r²SCAN gives the Rh 3d core level of Cr3Rh (Pm-3n) (reference: rhodium, in space group 225) a Fermi-referenced E_B of 307.04 eV, a core-level binding energy shift of -0.16 eV, an initial-state core-level shift of -0.38 eV and a final-state contribution to the core-level shift of 0.22 eV. r²SCAN predicts that the Mo(3d) photoemission peak of Mo3CoB3 (Cmcm, orthorhombic) (reference: molybdenum, in space group 229) has a Fermi-referenced E_B of 228.01 eV, a core-level binding energy shift of 0.11 eV, an initial-state core-level shift of 0.19 eV and a final-state contribution to the core-level shift of -0.08 eV. r²SCAN gives the Co(2p) photoemission peak of D019 Co3Pt (reference: CoTe2, in space group 164) a Fermi-referenced E_B of 778.42 eV, a core-level binding energy shift of 0.36 eV, an initial-state core-level shift of 0.88 eV and a final-state contribution to the core-level shift of -0.53 eV. r²SCAN gives the O 1s core level of Y2BiO2 (I4/mmm) (reference: IrO2, in space group 136) a Fermi-referenced E_B of 530.02 eV, a core-level binding energy shift of 0.02 eV, an initial-state core-level shift of -1.11 eV and a final-state contribution to the core-level shift of 1.13 eV.